1. Zr3Ir2PdGaAl2 [Amm2]: r2SCAN near-Fermi-level density of states (DOS, window half-width ≈ 0.2 eV) 0.414 states/eV per atom